DFT results

We ran r2SCAN+rVV10 on CsIn₄I₅ [I4/m, No. 87] and found that its unit cell volume (20 atoms) is 879.9 Å³.